Calculations on MgCd<sub>3</sub>S<sub>4</sub> (P3m1) with vdW-DF-cx yield a unit-cell volume of 195.8 Å³ and a number of formula units Z of 1.
With SCAN+rVV10, we obtain for ZnS (P6<sub>2</sub>22) a unit-cell volume (6 atoms) of 105.2 Å³.
With GGA-PBEsol, we obtain for In4Al5GaAs8Bi2 (C2) a unit-cell volume of 1062 Å³ and a number of formula units Z of 2.
Calculations on Y2SbTe (P4/mmm) with r²SCAN yield a unit-cell volume (4 atoms) of 118.2 Å³ and a volume per atom of 29.54 Å³.
With TM, we obtain for Sn2Te (P63/mmc) (remark: doubtful: it relaxed to a cell whose proportions differ from the given one's by over 8%) a unit-cell volume of 170.1 Å³, a number of formula units Z of 2 and a volume per atom of 28.36 Å³.
Calculations on InAlTe<sub>3</sub> (R3c) with GGA-PBEsol yield a unit-cell volume (hexagonal axes) of 869.9 Å³, a number of formula units Z of 6 and a volume per atom of 29.00 Å³.
Calculations on CuSbTe<sub>3</sub> (Cmc2<sub>1</sub>) with GGA-PBEsol yield a unit-cell volume of 602.7 Å³ and a number of atoms in the cell of 20.
Calculations on Zr<sub>8</sub>C<sub>3</sub>Sb<sub>2</sub>N<sub>3</sub> (P-3m1) with r²SCAN yield a unit-cell volume (16 atoms) of 240.5 Å³ and a volume per atom of 15.03 Å³.